Computed values

Within DFT-HSE06, an Oᵢ center in scheelite-type HfGeO₄ is found to have a 0–0 transition energy for electron capture starting from charge state +1 of 5.28 eV, an E_rel (e⁻ capture at q = +1) of 1.53 eV, a free-to-bound emission peak (radiative electron capture, initial q = +1) of 3.75 eV and a FWHM at room temperature of the luminescence from electron capture by a centre of charge +1 of 0.88 eV.

the lanthanum magnesium palladium silicide La₂MgPd₄Si₃ [P4̄m2, no. 115] was studied in DFT-r2SCAN, where its Si 3p electron count per atom (filled states) equals 3.0 and its occupied Si 3p band center relative to the Fermi level equals -3.00 eV.

Within r2SCAN with HSE06 band edges, an Oᵢ center in weberite-type TaY₃O₇ [C222₁, no. 20] (at the chemical potential limit most favorable to the defect) (remark: further charges may be stable) is found to have a defect formation energy at mid-gap of -0.47 eV.

the copper cadmium zinc telluride CuCdZnTe₃ [P3̄m1, no. 164] was studied in DFT-PBEsol, where its magnetic moment equals 0.00 μB/atom.